## CdIn2I8 (space group P-3)
rev-vdW-DF2 results
volume of the conventional unit cell: 501.3 Å³
number of atoms in the cell: 11

## In3MnF6 (space group P4/mnc)
PBE+U results
volume of the conventional unit cell: 347.2 Å³
number of formula units Z: 2

## lead metastannate (space group No. 99)
PBEsol results
volume of the conventional unit cell: 68.26 Å³
number of formula units Z: 1

## Al₂Pd (space group No. 225)
LAK results
volume of the conventional unit cell: 211.1 Å³
number of formula units Z: 4
volume per atom: 17.59 Å³

## Ca12MgO13 (space group R-3)
r²SCAN+rVV10 results
volume of the conventional unit cell (hexagonal axes, 78 atoms): 1041 Å³
volume per atom: 13.34 Å³

## InIr₂Hf (space group No. 139)
PBEsol results
volume of the conventional unit cell (8 atoms): 132.8 Å³

## CdPd₃ (space group No. 194)
HSE06 results
volume of the conventional unit cell (8 atoms): 128.4 Å³

## SrBa₃O₃ (space group No. 11)
r2SCAN results
volume of the conventional unit cell: 358.5 Å³
number of formula units Z: 2

## Ta₂Sb (space group No. 194)
PBE results
volume of the conventional unit cell: 115.7 Å³
number of formula units Z: 2

## ordered In₀.₂₅Ga₀.₇₅As (space group No. 25)
HSE06 results
volume of the conventional unit cell: 193.9 Å³
number of atoms in the cell: 8

## InIr₂U₂ (space group No. 127)
r2SCAN results
remark: doubtful
volume of the conventional unit cell: 211.7 Å³
number of atoms in the cell: 10

## Pt₂RbSe₃ (space group No. 166)
PBEsol results
volume of the conventional unit cell (hexagonal axes, 36 atoms): 957.1 Å³

## Cu₃Au (space group No. 166)
PBEsol results
volume of the conventional unit cell (hexagonal axes, 12 atoms): 153.6 Å³
volume per atom: 12.80 Å³

## AlGa₂Ir₃ (space group No. 123)
r²SCAN-L results
volume of the conventional unit cell: 83.63 Å³
number of formula units Z: 1

## HfTiSi2 (space group Pmn21)
SevenNet-l3i5 (machine-learned potential) results
volume of the conventional unit cell: 128.8 Å³
number of atoms in the cell: 8

## InB₂PAs₂ (space group No. 156)
MACE-MPA-0 (machine-learned potential) results
volume of the conventional unit cell: 103.2 Å³
number of formula units Z: 1